{"compound": "InSb2Se4Br", "space_group": "C2/m", "method": "HSE06+D3", "formation energy per atom [eV per atom]": -0.5}